## Y5PtTe4 (I4/mmm, No. 139)
r2SCAN+rVV10 results
energy above hull (E_hull): 85 meV per atom
E_coh: 5.27 eV per atom
N(EF): 0.45 per eV per atom
unrenormalised electronic heat capacity coefficient: 10.6 mJ/(mol K²)
crystallographic density Dx: 6.82 g/cm³
SOC-corrected formation energy: -1.476 eV per atom

## Y4CuAl (C2/c, No. 15)
r²SCAN results
energy above hull (E_hull): 101 meV per atom
E_coh: 4.14 eV per atom
N(EF): 0.86 per eV per atom
unrenormalised electronic heat capacity coefficient: 12.18 mJ/(mol K²)
crystallographic density Dx: 4.53 g/cm³

## ZnGeO2 (Pca21, No. 29)
PET-MAD, harmonic, on a structure that the potential relaxed and DFT didn't results
MLIP ratio of the top to the bottom of the first phonon gap (1 if gapless): 1.1
ZPE (MLIP): 60.0 meV per atom
MLIP vibrational entropy S_vib at 298 K: 90.4 J/(mol K)

## RbHSO4 (P21/c)
r²SCAN results
CV,m at 50 K: 43.4 J/(mol K)
CV,m at 100 K: 64.4 J/(mol K)
CV,m at 200 K: 88.2 J/(mol K)
CV,m at 298 K: 106.4 J/(mol K)
CV,m at 600 K: 140.0 J/(mol K)
CV,m at 1000 K: 156.8 J/(mol K)